{"compound": "Bi2In4S9", "space_group": "#165", "method": "r2SCAN", "cell volume V (30 atoms) [Å³]": 721.5}
{"compound": "BaHSI", "space_group": "#186", "method": "HSE06", "cell volume (8 atoms) [Å³]": 273.7}
{"compound": "AuCuSnSb", "space_group": "#156", "method": "PBEsol", "conventional cell volume [Å³]": 82.93, "number of formula units Z": 1}
{"compound": "L10 AuCu", "space_group": "#123", "method": "vdW-DF3-opt2", "unit cell volume (2 atoms) [Å³]": 29.04, "volume per atom [Å³]": 14.52}
{"compound": "HfTc2Sb", "space_group": "#225", "method": "r2SCAN", "unit cell volume (16 atoms) [Å³]": 268.3}
{"compound": "Hf3SiO8", "space_group": "#148", "method": "PBEsol", "unit cell volume (hexagonal axes, 36 atoms) [Å³]": 369.3}
{"compound": "Ca2Pd2CoNiP4", "space_group": "#21", "method": "HISS", "unit-cell volume (Z = 2) [Å³]": 312.4, "volume per atom [Å³]": 15.62}
{"compound": "BaZnBO3F", "space_group": "P-6", "method": "PBE", "conventional cell volume (7 atoms) [Å³]": 98.54}
{"compound": "LaRe2", "space_group": "#227", "method": "PBE", "unit-cell volume (Z = 8) [Å³]": 483.6}
{"compound": "α-PbO", "space_group": "P4/nmm", "method": "r²SCAN+rVV10", "cell volume (Z = 2) [Å³]": 79.32}
{"compound": "Mg3W2N6", "space_group": "#139", "method": "PET-MAD-S 1.6 (machine-learned potential)", "conventional cell volume (Z = 2) [Å³]": 262.2}
{"compound": "In3BAs2Sb2", "space_group": "#156", "method": "PBEsol", "volume of the unit cell [Å³]": 220.2, "number of formula units Z": 1}
{"compound": "NaSrAg2As2", "space_group": "P-3m1", "method": "r2SCAN", "volume of the conventional unit cell [Å³]": 141.7, "number of atoms in the cell": 6, "volume per atom [Å³]": 23.62}
{"compound": "ScAu3", "space_group": "#59", "method": "PET-OMat-S (machine-learned potential)", "volume of the unit cell (Z = 2) [Å³]": 146.8}
{"compound": "Ti3Pd5", "space_group": "#123", "method": "HSE06", "conventional cell volume [Å³]": 122.3, "number of atoms in the cell": 8, "volume per atom [Å³]": 15.29}
{"compound": "Lu2Ni2Pb", "space_group": "#71", "method": "r2SCAN", "unit cell volume (Z = 2) [Å³]": 192.7}
{"compound": "Si2CSn", "space_group": "#42", "method": "HSE06", "unit cell volume [Å³]": 295.7, "number of atoms in the cell": 16}
{"compound": "chalcopyrite CuGaSe2", "space_group": "I-42d", "method": "MACE-MPA-0 (machine-learned potential)", "conventional cell volume (16 atoms) [Å³]": 363.2}
{"compound": "AgCuTlInTe4", "space_group": "#82", "method": "HSE06", "unit cell volume (16 atoms) [Å³]": 523.5}
{"compound": "Fe3Pt12Al", "space_group": "#123", "method": "MACE-MPA-0 (machine-learned potential)", "volume of the unit cell [Å³]": 240.2, "number of formula units Z": 1}
{"compound": "Sr2WO5", "space_group": "#11", "method": "r2SCAN", "cell volume V (Z = 2) [Å³]": 265.8}
{"compound": "calcium titanium oxide", "space_group": "#148", "method": "r2SCAN", "unit cell volume (hexagonal axes, 30 atoms) [Å³]": 363.0, "volume per atom [Å³]": 12.10}
{"compound": "BaPbRuGe2", "space_group": "I4mm", "method": "LDA", "conventional cell volume [Å³]": 226.9, "number of atoms in the cell": 10}
{"compound": "BaCa2Br6", "space_group": "P-31m", "method": "HSE06", "conventional cell volume (9 atoms) [Å³]": 337.1}
{"compound": "K3O4Br", "space_group": "#139", "method": "r²SCAN-L", "cell volume V [Å³]": 353.2, "number of formula units Z": 2, "volume per atom [Å³]": 22.08}
{"compound": "InAlO3", "space_group": "#194", "method": "r²SCANh", "cell volume [Å³]": 107.7, "number of formula units Z": 2}
{"compound": "Rb2CrSnCl6", "space_group": "#87", "method": "r²SCAN+U+rVV10", "unit-cell volume (20 atoms) [Å³]": 563.2}
{"compound": "FrInCu2S2", "space_group": "#12", "method": "BEEF-vdW", "cell volume V [Å³]": 393.8, "number of formula units Z": 2}
{"compound": "TaMo3", "space_group": "Immm", "method": "PBEsol", "unit cell volume (Z = 4) [Å³]": 253.2, "volume per atom [Å³]": 15.83}
{"compound": "magnesium metavanadate", "space_group": "#139", "method": "PBEsol", "volume of the conventional unit cell [Å³]": 994.0, "number of formula units Z": 4}
{"compound": "LaHf2Ga2", "space_group": "#139", "method": "PBEsol", "unit cell volume (10 atoms) [Å³]": 224.4}
{"compound": "Nb3MoSe2Te6", "space_group": "#156", "method": "rev-vdW-DF2", "cell volume [Å³]": 299.9, "number of atoms in the cell": 12}